DFT (PBEsol) predicts that TaV3N3 in C2/m has a unit-cell volume (Z = 2) of 138.6 Å³.
r²SCAN+D3(BJ)-ATM gives TiCu₂ in Cmcm a volume of the conventional unit cell of 154.8 Å³ and a number of formula units Z of 4.
PET-OMat-S (machine-learned potential) gives Rb2TlI3 in Immm a volume of the unit cell (12 atoms) of 600.0 Å³ and a volume per atom of 50.00 Å³.
PET-OMat-S (machine-learned potential) gives Hf₂Co₂Ag in P4/mbm a unit-cell volume (Z = 2) of 161.5 Å³.
rev-vdW-DF2 predicts that HgSnS₂ in P6̄m2 has a unit-cell volume (Z = 2) of 244.0 Å³.
DFT (r2SCAN) gives double perovskite La₂ZnRhO₆ a cell volume of 249.2 Å³ and a number of atoms in the cell of 20.
SevenNet-0 (machine-learned potential) predicts that Ca₂ZrRuO₆ in C2/m has a unit cell volume of 253.9 Å³, a number of atoms in the cell of 20 and a volume per atom of 12.70 Å³.
DFT (r2SCAN) gives Cr₃PdN in P4̄m2 a cell volume (5 atoms) of 62.75 Å³.